Computed values

Y₂Fe₂Si₂B (C2/m) by r²SCAN -> energy above the ground-state hull 46 meV/atom, cohesion energy 5.30 eV/atom, electronic DOS g(E_F) 0.34 per eV per atom, γ_band 5.60 mJ/(mol K²), ρ 5.28 g/cm3
CaFeO3 (P21/c) by r²SCAN -> energy above the ground-state hull 0.0 meV/atom, cohesion energy 5.33 eV/atom, electronic DOS g(E_F) 0.06 per eV per atom, γ_band 0.70 mJ/(mol K²), ρ 4.53 g/cm3
PtIr₅S₈ (F4̄3m) by r²SCAN -> energy above the ground-state hull 121 meV/atom, cohesion energy 5.02 eV/atom, electronic DOS g(E_F) 0.61 per eV per atom, γ_band 20.3 mJ/(mol K²), ρ 9.79 g/cm3, formation enthalpy with spin-orbit coupling -0.376 eV/atom
Ca3Ir3Ge8 (C2/m) by r²SCAN -> energy above the ground-state hull 115 meV/atom, cohesion energy 4.65 eV/atom, electronic DOS g(E_F) 0.28 per eV per atom, γ_band 9.2 mJ/(mol K²), ρ 8.26 g/cm3, formation enthalpy with spin-orbit coupling -0.453 eV/atom
CaNi₃CuB (P6/mmm) by r²SCAN -> energy above the ground-state hull 0.0 meV/atom, cohesion energy 4.68 eV/atom, electronic DOS g(E_F) 0.29 per eV per atom, γ_band 4.14 mJ/(mol K²), ρ 6.44 g/cm3
Sc₂Cu₄Be₃ (Fmmm) by r²SCAN -> energy above the ground-state hull 0.0 meV/atom, cohesion energy 4.13 eV/atom, electronic DOS g(E_F) 0.51 per eV per atom, γ_band 10.80 mJ/(mol K²), ρ 5.47 g/cm3
Ti6MnP2 (P-62m) by r²SCAN -> energy above the ground-state hull 84 meV/atom, cohesion energy 4.98 eV/atom, electronic DOS g(E_F) 0.58 per eV per atom, γ_band 12.24 mJ/(mol K²), ρ 4.98 g/cm3
LaCe₂YN₄ (P2/m) by r²SCAN -> energy above the ground-state hull 26 meV/atom, cohesion energy 6.09 eV/atom, electronic DOS g(E_F) 0.47 per eV per atom, γ_band 8.88 mJ/(mol K²), ρ 7.13 g/cm3
MoRu3 (Imm2) by r²SCAN -> energy above the ground-state hull 32 meV/atom, cohesion energy 6.15 eV/atom, electronic DOS g(E_F) 0.83 per eV per atom, γ_band 7.80 mJ/(mol K²), ρ 11.86 g/cm3
NiFe2Se4 (Cm) by r²SCAN -> energy above the ground-state hull 84 meV/atom, cohesion energy 3.76 eV/atom, electronic DOS g(E_F) 0.45 per eV per atom, γ_band 7.35 mJ/(mol K²), ρ 6.23 g/cm3
BaMg₂PtAl (P4/mmm) by r²SCAN -> energy above the ground-state hull 52 meV/atom, cohesion energy 3.51 eV/atom, electronic DOS g(E_F) 0.22 per eV per atom, γ_band 2.60 mJ/(mol K²), ρ 5.29 g/cm3, formation enthalpy with spin-orbit coupling -0.555 eV/atom
Ce₂Ni₃OsSi₄ (P4̄m2) by r²SCAN -> energy above the ground-state hull 0.0 meV/atom, cohesion energy 5.69 eV/atom, electronic DOS g(E_F) 0.49 per eV per atom, γ_band 11.6 mJ/(mol K²), ρ 8.06 g/cm3, formation enthalpy with spin-orbit coupling -0.817 eV/atom
YMn₃Ge₂ (P6₃/mmc) by r²SCAN -> energy above the ground-state hull 28 meV/atom, cohesion energy 4.06 eV/atom, electronic DOS g(E_F) 0.51 per eV per atom, γ_band 7.20 mJ/(mol K²), ρ 6.25 g/cm3
PtVTe₄ (C2/m) by r2SCAN+rVV10 -> energy above the ground-state hull 101 meV/atom, cohesion energy 3.90 eV/atom, electronic DOS g(E_F) 0.38 per eV per atom, γ_band 5.46 mJ/(mol K²), ρ 7.78 g/cm3, formation enthalpy with spin-orbit coupling -0.379 eV/atom
Y₂CuGeBi (P6₃/mmc) by r²SCAN -> energy above the ground-state hull 25 meV/atom, cohesion energy 4.55 eV/atom, electronic DOS g(E_F) 0.21 per eV per atom, γ_band 2.50 mJ/(mol K²), ρ 7.29 g/cm3, formation enthalpy with spin-orbit coupling -0.878 eV/atom
Hf₂Ru₆C (Fm3̄m) by r²SCAN -> energy above the ground-state hull 66 meV/atom, cohesion energy 6.82 eV/atom, electronic DOS g(E_F) 0.71 per eV per atom, γ_band 15.12 mJ/(mol K²), ρ 12.82 g/cm3, formation enthalpy with spin-orbit coupling -0.368 eV/atom